Calculated properties

Crystal & Functional & Remark & Result \\
\hline
titanium diselenide (0001) (P-3m1)/YZn(110) (Pm-3m) interface & r²SCAN+rVV10 & - & ideal work of separation 1.88 J m⁻²; minimum atom–atom distance between film and substrate 2.55 angstrom; work function difference (film minus the substrate) 1.76 eV \\
Ba2ZnSb2(010) (Ibam)/red lead (100) (Pbam) interface & r²SCAN+rVV10 & - & ideal work of separation 0.940 J m⁻²; minimum atom–atom distance between film and substrate 2.48 angstrom; interfacial dipole energy -2.03 eV \\
RuAl(110) on MgSiN2(100) (β-NaFeO2 structure) & r²SCAN+rVV10 & this method failed its lab check & ideal work of separation 2.19 J m⁻²; work of adhesion Wad (at most 2γ_metal) 2.19 J m⁻²; θc 101 ° \\
P21/m TiS3(001) on Fm-3m KH(110) & r²SCAN+rVV10 & - & ideal work of separation 0.30 J m⁻²; minimum atom–atom distance between film and substrate 3.15 angstrom; interfacial dipole energy 1.34 eV \\
VRh3(110) (Pm-3m)/yttrium disilicide (001) (I41/amd) interface, lattice match 2 & r²SCAN+rVV10 & - & ideal work of separation 5.15 J m⁻²; minimum atom–atom distance between film and substrate 2.26 angstrom; work function difference (film minus the substrate) -0.238 eV \\
Mg-terminated potassium magnesium fluoride (001) (cubic perovskite type)–nickel monoaluminide (110) interface & r²SCAN+rVV10 & this method failed a lab check: a work of adhesion's change between two substrates & ideal work of separation 0.530 J m⁻²; work of adhesion Wad (at most 2γ_metal) 0.532 J m⁻²; θc 137 ° \\
PdCoO2(01−12) (delafossite type)–silver(111) interface & r²SCAN+rVV10 & - & ideal work of separation 1.57 J m⁻²; work of adhesion Wad (at most 2γ_metal) 1.57 J m⁻²; θc 74 °; interface spacing 2.01 angstrom \\
carbon(100) (Fd-3m)/zirconia(100) (Pca21) interface & r²SCAN+rVV10 & - & ideal work of separation 2.82 J m⁻²; minimum atom–atom distance between film and substrate 1.43 angstrom; interfacial dipole energy 1.55 eV \\
holmium oxide (110) (Ia-3)/zirconia(110) (Fm-3m) interface & r²SCAN+rVV10 & - & ideal work of separation 3.31 J m⁻²; minimum atom–atom distance between film and substrate 2.09 angstrom; interfacial dipole energy -0.786 eV \\
CaMg2Bi2(0001) (P-3m1)/barium tungstate (001) (I41/a) interface & r²SCAN+rVV10 & - & ideal work of separation 0.823 J m⁻²; minimum atom–atom distance between film and substrate 1.99 angstrom; interfacial dipole energy 0.726 eV \\
yttrium diboride (10-11) (P6/mmm)/indium phosphide (110) (F-43m) interface & r²SCAN+rVV10 & this method failed a lab check: work of separation & ideal work of separation 1.69 J m⁻² \\
aluminum nitride (10-10) (P63mc)/magnesium oxide (100) (Fm-3m) interface & r²SCAN+rVV10 & - & ideal work of separation 1.42 J m⁻²; minimum atom–atom distance between film and substrate 1.86 angstrom; interfacial dipole energy 1.77 eV \\
ditantalum boride (101) (I4/mcm)/nickel arsenide (10-11) (P63/mmc) interface & r²SCAN+rVV10 & - & ideal work of separation 4.37 J m⁻²; minimum atom–atom distance between film and substrate 1.95 angstrom; work function difference (film minus the substrate) -1.04 eV \\
Y2BiO2(001) (I4/mmm)/magnesium selenide (100) (Fm-3m) interface & r²SCAN+rVV10 & this method failed a lab check: work of separation & ideal work of separation 1.17 J m⁻² \\
indium monotelluride (110) (Fm-3m)/CuAl(11-2) (C2/m) interface & r²SCAN+rVV10 & - & ideal work of separation 1.32 J m⁻²; minimum atom–atom distance between film and substrate 2.50 angstrom; work function difference (film minus the substrate) -0.185 eV \\
zinc selenide (110) (F-43m)/strontium titanate (110) (Pm-3m) interface & r²SCAN+rVV10 & - & ideal work of separation 1.04 J m⁻²; minimum atom–atom distance between film and substrate 2.01 angstrom; interfacial dipole energy 1.57 eV \\
magnesium hydride (101) (P42/mnm)/ditellurium pentoxide (100) (P21) interface, lattice match 3 & r²SCAN+rVV10 & - & ideal work of separation 1.61 J m⁻²; minimum atom–atom distance between film and substrate 1.69 angstrom; interfacial dipole energy -1.99 eV \\
Cmcm LaRh(010) on P42/mnm SnO2(110) & r²SCAN+rVV10 & this method failed a lab check: work of separation & ideal work of separation 2.28 J m⁻² \\
copper(111) (Fm-3m)/yttrium dihydride (111) (Fm-3m) interface & r²SCAN+rVV10 & - & ideal work of separation 2.11 J m⁻²; minimum atom–atom distance between film and substrate 1.82 angstrom; work function difference (film minus the substrate) 2.14 eV \\
scandium trialuminide (100) (Pm-3m)/indium arsenide (100) (F-43m) interface & r²SCAN+rVV10 & this method failed a lab check: work of separation & ideal work of separation 1.33 J m⁻² \\
zinc selenide (110) (F-43m)/barium ditelluride (112) (I4/mcm) interface & r²SCAN+rVV10 & - & ideal work of separation 0.500 J m⁻²; minimum atom–atom distance between film and substrate 2.68 angstrom; interfacial dipole energy 0.777 eV \\
tribarium silicate (110) (I4/mcm)/calcium metaniobate (100) (Pbcn) interface & r²SCAN+rVV10 & - & ideal work of separation 1.97 J m⁻²; minimum atom–atom distance between film and substrate 2.29 angstrom; interfacial dipole energy 0.77 eV \\
titanium dioxide (100) (P42/mnm)/zinc selenide (100) (F-43m) interface & r²SCAN+rVV10 & - & ideal work of separation 0.28 J m⁻²; minimum atom–atom distance between film and substrate 2.09 angstrom; interfacial dipole energy -0.15 eV \\
germanium telluride (111) (Fm-3m)/bismuth telluride (0001) (R-3m) interface & r²SCAN+rVV10 & - & ideal work of separation 0.438 J m⁻²; minimum atom–atom distance between film and substrate 3.11 angstrom; interfacial dipole energy 0.177 eV \\